O39 Sr20 Ta8 in P1 by r2SCAN => E$_{hull}$ 27 meV per atom, E$_{coh}$ 6.33 eV per atom, DOS(E$_F$) 0.07 per eV per atom, Sommerfeld parameter γ from the bare DOS at E$_F$ 10.7 mJ/(mol K²), density 6.32 g/cm³, ΔH$_f$ (incl. SOC) -3.191 eV per atom
Ag2 Cl6 Ir1 in R-3 by r²SCAN+rVV10 => E$_{hull}$ 0.0 meV per atom, E$_{coh}$ 3.13 eV per atom, DOS(E$_F$) 0.72 per eV per atom, Sommerfeld parameter γ from the bare DOS at E$_F$ 15.21 mJ/(mol K²), density 5.16 g/cm³, ΔH$_f$ (incl. SOC) -0.713 eV per atom
Al1 Hf1 Mo1 Nb1 in F-43m by r2SCAN => E$_{hull}$ 100 meV per atom, E$_{coh}$ 5.74 eV per atom, DOS(E$_F$) 0.10 per eV per atom, Sommerfeld parameter γ from the bare DOS at E$_F$ 0.96 mJ/(mol K²), density 9.30 g/cm³, ΔH$_f$ (incl. SOC) -0.238 eV per atom
HfPd6Sb in P4/mmm by r2SCAN => E$_{hull}$ 45 meV per atom, E$_{coh}$ 4.80 eV per atom, DOS(E$_F$) 0.47 per eV per atom, Sommerfeld parameter γ from the bare DOS at E$_F$ 8.88 mJ/(mol K²), density 12.16 g/cm³, ΔH$_f$ (incl. SOC) -0.606 eV per atom
Sn1 V1 W1 in I4/mmm by PBEsol+DMFT => Sommerfeld parameter γ 9.087 mJ/(mol K²)
RbLiI2Br6 in P1 by r²SCAN+rVV10 => E$_{hull}$ 81 meV per atom, E$_{coh}$ 2.15 eV per atom, DOS(E$_F$) 0.10 per eV per atom, Sommerfeld parameter γ from the bare DOS at E$_F$ 2.4 mJ/(mol K²), density 3.89 g/cm³, ΔH$_f$ (incl. SOC) -0.727 eV per atom
ZrPd6Zn5 in Cmmm by r2SCAN => E$_{hull}$ 27 meV per atom, E$_{coh}$ 3.74 eV per atom, DOS(E$_F$) 0.28 per eV per atom, Sommerfeld parameter γ from the bare DOS at E$_F$ 7.8 mJ/(mol K²), density 9.95 g/cm³
Os1 Se8 Ti3 in C2/m by r²SCAN+rVV10 => E$_{hull}$ 81 meV per atom, E$_{coh}$ 4.72 eV per atom, DOS(E$_F$) 0.49 per eV per atom, Sommerfeld parameter γ from the bare DOS at E$_F$ 13.9 mJ/(mol K²), density 6.24 g/cm³
Al1 Se2 Te3 Y6 in C2/m by r²SCAN+rVV10 => E$_{hull}$ 49 meV per atom, E$_{coh}$ 5.10 eV per atom, DOS(E$_F$) 0.45 per eV per atom, Sommerfeld parameter γ from the bare DOS at E$_F$ 12.7 mJ/(mol K²), density 5.65 g/cm³, ΔH$_f$ (incl. SOC) -1.537 eV per atom
Ti3Nb3Ge4 in Amm2 by r2SCAN => E$_{hull}$ 22 meV per atom, E$_{coh}$ 5.53 eV per atom, DOS(E$_F$) 0.36 per eV per atom, Sommerfeld parameter γ from the bare DOS at E$_F$ 8.5 mJ/(mol K²), density 7.26 g/cm³
Ir3 Si5 Y2 in Ibam by r2SCAN => E$_{hull}$ 0.0 meV per atom, E$_{coh}$ 6.34 eV per atom, DOS(E$_F$) 0.33 per eV per atom, Sommerfeld parameter γ from the bare DOS at E$_F$ 7.8 mJ/(mol K²), density 9.00 g/cm³, ΔH$_f$ (incl. SOC) -1.040 eV per atom
Ga6 Pd7 Zr4 in Im-3m by r2SCAN => E$_{hull}$ 40 meV per atom, E$_{coh}$ 4.76 eV per atom, DOS(E$_F$) 0.51 per eV per atom, Sommerfeld parameter γ from the bare DOS at E$_F$ 20.6 mJ/(mol K²), density 8.99 g/cm³